## C$_2$TaV$_2$ (C2/c, #15)
r²SCAN+SOC results
unit cell volume: 222.4 Å³
number of formula units Z: 4

## cubic antiperovskite Ba$_3$BiN
PET-OMAD-S (machine-learned potential) results
unit cell volume: 164.8 Å³
number of atoms in the cell: 5

## Heusler Ag$_2$InLi (Fm$\bar{3}$m, #225)
PET-MAD-S 1.6 (machine-learned potential) results
unit cell volume: 285.6 Å³
number of atoms in the cell: 16

## AgCu$_3$I$_4$ (P$\bar{4}$3m, #215)
GFN1-xTB (tight binding) results
unit cell volume: 249.0 Å³
number of formula units Z: 1